DFT results

Mg₃CdSn₂O₆ (space group P4mm) by r2SCAN+rVV10 => cell volume V 192.5 Å³, number of formula units Z 1
SbPO₄ (space group P2₁/m) by PBE+D3(BJ) => cell volume V 162.5 Å³, number of atoms in the cell 12
Zn6WO8 (space group Fm-3m) by PBE+U => cell volume V (60 atoms) 649.5 Å³, volume per atom 10.83 Å³
Rb₂PbAs₂ (space group Ibam) by r²SCAN => cell volume V (Z = 4) 770.1 Å³, volume per atom 38.50 Å³
CsCu₂MoBr₈ (space group C2/m) by r2SCAN+U+rVV10 => cell volume V (24 atoms) 749.5 Å³
Ge₃SeTe₂ (space group P3m1) by PBEsol => cell volume V (Z = 1) 147.1 Å³
Cd3ZnSe4 (space group R3m) by MACE-MPA-0 (machine-learned potential) => cell volume V (hexagonal axes) 685.0 Å³, number of formula units Z 3
BaIr₄Ge₆ (space group Fmm2) by r²SCAN => cell volume V (44 atoms) 820.6 Å³, volume per atom 18.65 Å³
TaTi₂Mo₁₃ (space group P4/mmm) by r2SCAN+SOC => cell volume V (Z = 1) 251.8 Å³
FePt₂Ni (space group P4/mmm) by MACE-MPA-0 (machine-learned potential) => cell volume V (4 atoms) 55.12 Å³
Zr₂TiC (space group P6̄m2) by SevenNet-0 (machine-learned potential) => cell volume V (Z = 2) 140.9 Å³
Co₂Rh₃Al₃ (space group P4/mmm) by PET-OMat-S (machine-learned potential) => cell volume V (8 atoms) 104.1 Å³
RhCu (space group Pm3̄m) by r²SCAN => cell volume V 25.59 Å³, number of formula units Z 1, volume per atom 12.80 Å³
InPb₂BiO₆ (space group Fm3̄m) by PBE => cell volume V 605.7 Å³, number of formula units Z 4
Al₃B₂Sb₅ (space group I4̄m2) by PBEsol => cell volume V (20 atoms) 487.6 Å³
CoN (space group F4̄3m) by r²SCAN => cell volume V 75.14 Å³, number of formula units Z 4, volume per atom 9.392 Å³
IrIn₂SnBr (space group P4/mmm) by r2SCAN+rVV10 => cell volume V 134.9 Å³, number of formula units Z 1, volume per atom 26.98 Å³
ZrFeCoIn (space group F4̄3m) by r²SCAN => cell volume V 240.3 Å³, number of atoms in the cell 16, volume per atom 15.02 Å³
Zr₂Se₃S (space group Cm) by PET-OMat-S+D3(BJ) (machine-learned potential) => cell volume V 285.8 Å³, number of formula units Z 2, volume per atom 23.82 Å³
Na2Pt (space group Pn-3m) by r2SCAN+rVV10 => cell volume V (Z = 2) 235.4 Å³
La₂Ni₃ (space group P3̄m1) by HSE06 => cell volume V 115.9 Å³, number of formula units Z 1
Li₂AuAs (space group P6₃/mmc) by vdW-DF3-opt1 => cell volume V 134.1 Å³, number of atoms in the cell 8, volume per atom 16.76 Å³
Ge₉C (space group R3m) by PBEsol => cell volume V (hexagonal axes, Z = 3) 619.7 Å³
IrSe₂ (space group P3̄m1) by LDA => cell volume V 56.52 Å³, number of formula units Z 1